tetragonal LaB4 (lanthanum tetraboride) in P4/mbm, No. 127 was studied in rVV10, where its unit-cell parameter a equals 7.335 angstrom and its cell parameter along the c axis equals 4.204 angstrom. Experiment gives it a = 7.3, c = 4.17 Å (ThB4 type).
Within r²SCAN shifted to the HSE06 gap, LaSeF in P63/mmc is found to have a n_∞ of 2.37, an ion-clamped dielectric constant of 5.59, a refractive index at 589 nm of 2.51, a long-wavelength refractive-index anisotropy of 0.090, a Δn at 589 nm of 0.115 and a direct absorption onset at α = 1 μm⁻¹ of 2.66 eV.
rhombohedral BaPbIn2Br6 in R3, No. 146 was studied in r²SCAN+rVV10, where its calculated band gap equals 2.38 eV.
Within r2SCAN meta-GGA, tetragonal CrPd12Au3 in P4/mmm, No. 123 is found to have a DOS at the Fermi level of 1.32 per eV per atom.
cubic NaBaScWO6 in F-43m, No. 216 was studied in MS1 (remark: doubtful), where its electron effective mass equals 0.66 m_e.
Within HSE06 hybrid DFT, hexagonal AuScO2 in P6_3/mmc, No. 194 is found to have a calculated minimum direct band gap of 3.01 eV, a calculated energy gap including spin-orbit interaction of 2.75 eV and a calculated minimum direct band gap with spin-orbit coupling of 2.75 eV.
Within HSE06 hybrid DFT, a (110)-oriented surface of tetragonal RhCu5 in P4/mmm, No. 123 (t_film = 5.5 Å) is found to have a calculated band gap of 0.00 eV.
Within DFT (PBEsol), Zn4GaSn in Pmmm is found to have a lowest Γ-point phonon frequency excluding acoustic modes (imaginary reported as negative) of 33.86 1/cm.